DFT results

According to PET-MAD-S 1.6 (machine-learned potential), InBAsSb [R3m, #160] has a cell volume (hexagonal axes) of 275.9 Å³ and a number of formula units Z of 3.